First-principles data

Task: estimate the strained cells' levels (r²SCAN, without spin-orbit coupling) result for AuAsTe (No. 15) (temperature: 600, bands: hse06, carriers: electrons, doping: 19).
Answer: electrons' deformation potential 2.1 eV